Crystal & Symmetry & Functional & Result \\
\hline
hexagonal RhCo$_7$ & P$\bar{6}$m2, hexagonal & HSE06 hybrid DFT & magnetic moment per formula unit 14.43 μB \\
rhombohedral CsBiMn$_2$Br$_8$ & R32, rhombohedral & r²SCAN+U+rVV10 & net moment per formula unit 0.00 μB \\